Calculated properties

Within r²SCAN+rVV10, NaCu2TaSe4 in P-42m is found to have a minimum Cu–Se interatomic distance of 2.43 angstrom, a minimum Ta–Se interatomic distance of 2.43 angstrom and a minimum Na–Se interatomic distance of 2.90 angstrom.

Cu9Ta16O48 in Fmmm was studied in r²SCAN, where its minimum Ta–O interatomic distance equals 1.92 angstrom and its minimum Cu–O interatomic distance equals 1.98 angstrom.

NbNiRuZn in F4̄3m, #216 was studied in r²SCAN, where its minimum Nb–Ni interatomic distance equals 2.62 angstrom, its minimum Nb–Ru interatomic distance equals 2.62 angstrom and its minimum Ni–Zn interatomic distance equals 2.62 angstrom.

BaCaCu₂P₂ in P3̄m1, #164 was studied in r²SCAN, where its minimum Cu–P interatomic distance equals 2.37 angstrom, its minimum Ca–Cu interatomic distance equals 3.04 angstrom and its minimum Ba–P interatomic distance equals 3.33 angstrom.

Within r²SCAN, Li3CuHf2Se6 in C2/m is found to have a minimum Hf–Se interatomic distance of 2.67 angstrom, a minimum Cu–Se interatomic distance of 2.71 angstrom and a minimum Li–Se interatomic distance of 2.72 angstrom.

V₂Mo₁₃ in P1̄, #2 was studied in r²SCAN, where its minimum V–Mo interatomic distance equals 2.68 angstrom and its Mo–Mo nearest-neighbor distance equals 2.69 angstrom.

Within r²SCAN, Pd₃Ag₄Au₄ in Immm, #71 is found to have a minimum Ag–Au interatomic distance of 2.83 angstrom, an Au–Au nearest-neighbor distance of 2.84 angstrom, a minimum Pd–Au interatomic distance of 2.85 angstrom and an Ag–Ag nearest-neighbor distance of 2.86 angstrom.

Within r²SCAN, Sc5Zr5Sb6 in Amm2 is found to have a minimum Sc–Sb interatomic distance of 2.86 angstrom, a minimum Zr–Sb interatomic distance of 2.89 angstrom and a Zr–Zr nearest-neighbor distance of 2.91 angstrom.

LaNiCu₁₁ in C2/m, #12 was studied in r²SCAN, where its Cu–Cu nearest-neighbor distance equals 2.41 angstrom, its minimum Ni–Cu interatomic distance equals 2.41 angstrom and its minimum La–Cu interatomic distance equals 3.02 angstrom.

Pb₂MnBr₆ in C2/m, #12 was studied in r²SCAN+U+rVV10, where its minimum Mn–Br interatomic distance equals 2.69 angstrom and its minimum Pb–Br interatomic distance equals 2.91 angstrom.

CsAgNpCl6 in Imma was studied in r²SCAN+U, where its minimum Ag–Cl interatomic distance equals 2.41 angstrom, its minimum Np–Cl interatomic distance equals 2.57 angstrom and its minimum Cs–Cl interatomic distance equals 3.42 angstrom.

Tb₂AlGe₃ in Pnma, #62 was studied in r²SCAN, where its Ge–Ge nearest-neighbor distance equals 2.53 angstrom, its minimum Al–Ge interatomic distance equals 2.55 angstrom and its minimum Tb–Ge interatomic distance equals 2.96 angstrom.

Within r²SCAN, SrZnF4 in I41/a is found to have a minimum Zn–F interatomic distance of 1.92 angstrom and a minimum Sr–F interatomic distance of 2.48 angstrom.

BaMg2Sn2 in P4/nmm was studied in r²SCAN, where its minimum Mg–Sn interatomic distance equals 2.83 angstrom, its Sn–Sn nearest-neighbor distance equals 2.89 angstrom, its minimum Ba–Mg interatomic distance equals 3.72 angstrom and its minimum Ba–Sn interatomic distance equals 3.74 angstrom.

Within r²SCAN, TaNbCu₂Al₂ in Amm2, #38 is found to have a Cu–Cu nearest-neighbor distance of 2.38 angstrom, a minimum Cu–Al interatomic distance of 2.42 angstrom, a minimum Ta–Cu interatomic distance of 2.85 angstrom and a minimum Nb–Al interatomic distance of 2.87 angstrom.

Within r²SCAN, Ca2Ge7O16 in P-4b2 is found to have a minimum Ge–O interatomic distance of 1.75 angstrom and a minimum Ca–O interatomic distance of 2.29 angstrom.

Within r²SCAN+rVV10, K₂RuBr₆ in C2/m, #12 is found to have a minimum Ru–Br interatomic distance of 2.46 angstrom and a minimum K–Br interatomic distance of 3.33 angstrom.

Within r²SCAN+U, Na₃CrO₄ in P2₁, #4 is found to have a minimum Cr–O interatomic distance of 1.70 angstrom and a minimum Na–O interatomic distance of 2.22 angstrom.

Within r²SCAN, HfTiRu2 in Fm-3m is found to have a minimum Hf–Ru interatomic distance of 2.73 angstrom and a minimum Ti–Ru interatomic distance of 2.73 angstrom.

Within r²SCAN, SrPd₂InGe in P4/nmm, #129 is found to have a minimum Pd–Ge interatomic distance of 2.50 angstrom, a minimum Pd–In interatomic distance of 2.78 angstrom and a minimum Sr–Pd interatomic distance of 3.36 angstrom.

Within r²SCAN+rVV10, Mg(XeF2)2(AsF6)2 in Pbam is found to have a minimum As–F interatomic distance of 1.71 angstrom, a minimum Mg–F interatomic distance of 1.92 angstrom and a minimum Xe–F interatomic distance of 1.95 angstrom.

Fe₅O₈ in C2/m, #12 was studied in r²SCAN+U, where its minimum Fe–O interatomic distance equals 1.81 angstrom.

NiRhTaO₆ in P4₂nm, #102 was studied in r²SCAN+U, where its minimum Rh–O interatomic distance equals 1.91 angstrom, its minimum Ta–O interatomic distance equals 1.97 angstrom and its minimum Ni–O interatomic distance equals 2.00 angstrom.

BaIr₂Si₂ in Fddd, #70 was studied in r²SCAN, where its minimum Ir–Si interatomic distance equals 2.36 angstrom and its minimum Ba–Si interatomic distance equals 3.35 angstrom.